Calculated properties

Formula & Space group & Theory & Result \\
\hline
barium selenide & No. 194 & PET-OMAD-S (machine-learned potential) & volume of the unit cell (4 atoms) 139.6 Å³ \\
pyrite-type lithium superoxide & - & PET-MAD-S 1.6 (machine-learned potential) & volume of the unit cell 109.3 Å³; number of atoms in the cell 12 \\
Zr2PdSb3 & P-4m2 & r2SCAN+rVV10 & volume of the unit cell (Z = 1) 133.6 Å³; volume per atom 22.26 Å³ \\
CuNiSn & No. 189 & r2SCAN+rVV10 & volume of the unit cell 130.8 Å³; number of atoms in the cell 9 \\